Computed values

[r2SCAN] Al2ReW [P4mm]: unit cell volume = 58.64 Å³, number of atoms in the cell = 4
[r2SCAN] ordered Al1.5In0.5O3 [Cm]: cell volume (20 atoms) = 210.9 Å³
[WC] BiSnIn2Au [P3m1]: unit-cell volume (Z = 1) = 133.4 Å³, volume per atom = 26.68 Å³
[rev-vdW-DF2] Ge2BiSbS5 [R3m]: volume of the unit cell (hexagonal axes, 27 atoms) = 633.1 Å³
[HSE06] Na2Sb2Se3S [Pm]: unit cell volume = 201.2 Å³, number of formula units Z = 1
[PBEsol+D3(BJ)] Ag2KPS4 [I-42m]: cell volume (16 atoms) = 331.5 Å³
[r2SCAN] CsTlF2 [R-3m]: volume of the unit cell (hexagonal axes) = 290.6 Å³, number of formula units Z = 3
[HISS] Rh2NiTi3 [P4/mmm]: volume of the unit cell (Z = 1) = 84.33 Å³, volume per atom = 14.06 Å³
[r2SCAN+rVV10] V2(SO4)3 [P1]: cell volume (Z = 1) = 229.7 Å³
[r2SCAN] Hf2Nb2Ge2C3 [R-3m]: volume of the conventional unit cell (hexagonal axes) = 382.6 Å³, number of atoms in the cell = 27
[PET-MAD-S 1.6 (machine-learned potential)] InTi2Hf [P4/mmm]: cell volume V (4 atoms) = 76.49 Å³
[MACE-MPA-0 (machine-learned potential)] In2LaRbBr6 [R3]: cell volume (hexagonal axes) = 1320 Å³, number of formula units Z = 3
[PET-OMat-S (machine-learned potential)] V2Ta3 [I4/mmm]: cell volume V = 164.0 Å³, number of atoms in the cell = 10
[SevenNet-l3i5+D3(BJ) (machine-learned potential)] TaBi2PO8 [P2/c]: unit-cell volume (Z = 2) = 345.6 Å³
[WC] NbMoSi4 [Cmmm]: cell volume (12 atoms) = 167.7 Å³
[PBE] LaPd2Si2 [I4/mmm]: unit cell volume = 184.9 Å³, number of atoms in the cell = 10, volume per atom = 18.49 Å³